In2GeS4 in Pnma, No. 62, S vacancy, Wyckoff position 4c at (0.38, 0.25, 0.47), growth conditions giving the defect its lowest formation energy by r2SCAN with HSE06 band edges (remark: further charges may be stable) → formation energy with the Fermi level at midgap 1.43 eV
KNbS2 in P63/mmc, N on S's site, in the growth that favours it most by r2SCAN with HSE06 band edges → formation energy with the Fermi level at midgap 2.13 eV
wurtzite ZnS in P63mc, Li on Zn's site, in the growth that favours it most by r2SCAN with HSE06 band edges (remark: further charges may be stable) → formation energy with the Fermi level at midgap -0.21 eV
Mg2Ga2SeS4 in P-3m1, Li on Mg's site, in the growth that favours it most by r2SCAN+rVV10 with HSE06 band edges → formation energy with the Fermi level at midgap 0.51 eV